Simulation summary

Be$_{2}$GeSiAs$_{4}$ [Fmm2] by PET-OMAD-S (machine-learned potential) -> energy relative to the ordered I$\bar{4}$ structure 1.714 meV/atom